Simulation summary

1. tetragonal Zr2Zn in I4/mmm: r²SCAN partial DOS of Zr 4d states at E_F per eV and Zr atom 1.02, partial DOS of Zn 3d states at E_F per eV and Zn atom 0.019
2. tetragonal Ta4Ir5Zn in P4/mmm: r²SCAN partial DOS of Ta 5d states at E_F per eV and Ta atom 1.02, partial DOS of Ir 5d states at E_F per eV and Ir atom 0.45, partial DOS of Zn 3d states at E_F per eV and Zn atom 0.017
3. Zr4C2SbSe in P-6m2: r²SCAN partial DOS of Zr 4d states at E_F per eV and Zr atom 0.45, partial DOS of C 2p states at E_F per eV and C atom 0.079, partial DOS of Sb 5s states at E_F per eV and Sb atom 0.015, partial DOS of Sb 5p states at E_F per eV and Sb atom 0.86, partial DOS of Se 4p states at E_F per eV and Se atom 0.041
4. rhombohedral Sc3Cu2Zn7 in R-3m: r²SCAN partial DOS of Sc 3d states at E_F per eV and Sc atom 1.45, partial DOS of Cu 3d states at E_F per eV and Cu atom 0.097, partial DOS of Zn 3d states at E_F per eV and Zn atom 0.014
5. monoclinic Ba2Pd2Cu in C2/c: r²SCAN partial DOS of Ba 5d states at E_F per eV and Ba atom 0.46, partial DOS of Pd 4d states at E_F per eV and Pd atom 0.11, partial DOS of Cu 3d states at E_F per eV and Cu atom 0.064
6. rhombohedral CaCu5 in R32: r²SCAN partial DOS of Ca 3d states at E_F per eV and Ca atom 0.44, partial DOS of Cu 3d states at E_F per eV and Cu atom 0.069
7. monoclinic Nb2Mn3Pt4 in C2/m: r²SCAN partial DOS of Nb 4d states at E_F per eV and Nb atom 0.83, partial DOS of Mn 3d states at E_F per eV and Mn atom 0.42, partial DOS of Pt 5d states at E_F per eV and Pt atom 0.27
8. trigonal TiNb3Ga2C2 in P3m1: r²SCAN partial DOS of Ti 3d states at E_F per eV and Ti atom 0.62, partial DOS of Nb 4d states at E_F per eV and Nb atom 0.60, partial DOS of Ga 4s states at E_F per eV and Ga atom 0.005, partial DOS of Ga 4p states at E_F per eV and Ga atom 0.13, partial DOS of C 2p states at E_F per eV and C atom 0.052
9. rhombohedral LaCo2Zn in R-3m: r²SCAN partial DOS of La 5d states at E_F per eV and La atom 0.80, partial DOS of La 4f states at E_F per eV and La atom 0.083, partial DOS of Co 3d states at E_F per eV and Co atom 0.45, partial DOS of Zn 3d states at E_F per eV and Zn atom 0.014
10. ZrTi2Co in P4/mmm: r²SCAN partial DOS of Zr 4d states at E_F per eV and Zr atom 0.79, partial DOS of Ti 3d states at E_F per eV and Ti atom 0.98, partial DOS of Co 3d states at E_F per eV and Co atom 0.32
11. Hf4Ru3Rh in Pmmm: r²SCAN partial DOS of Hf 5d states at E_F per eV and Hf atom 0.38, partial DOS of Ru 4d states at E_F per eV and Ru atom 0.36, partial DOS of Rh 4d states at E_F per eV and Rh atom 0.65
12. rhombohedral Ge5Te6 in R-3m: r2SCAN+rVV10 partial DOS of Ge 4s states at E_F per eV and Ge atom 0.24, partial DOS of Ge 4p states at E_F per eV and Ge atom 0.088, partial DOS of Te 5s states at E_F per eV and Te atom 0.009, partial DOS of Te 5p states at E_F per eV and Te atom 0.61
13. Y8Sb3AsTe4 in R-3m: r2SCAN+rVV10 partial DOS of Te 5p states at E_F per eV and Te atom 0.085
14. orthorhombic Ti3PdPt2 in Cmmm: r²SCAN partial DOS of Ti 3d states at E_F per eV and Ti atom 0.93, partial DOS of Pd 4d states at E_F per eV and Pd atom 0.24, partial DOS of Pt 5d states at E_F per eV and Pt atom 0.23
15. PdPt6Sb2 in Immm: r²SCAN partial DOS of Pd 4d states at E_F per eV and Pd atom 0.53, partial DOS of Pt 5d states at E_F per eV and Pt atom 0.50, partial DOS of Sb 5s states at E_F per eV and Sb atom 0.11, partial DOS of Sb 5p states at E_F per eV and Sb atom 0.30
16. tetragonal TbCo4B4 in P4_2/nmc: r²SCAN partial DOS of Tb 5d states at E_F per eV and Tb atom 0.29, partial DOS of Co 3d states at E_F per eV and Co atom 0.55, partial DOS of B 2p states at E_F per eV and B atom 0.17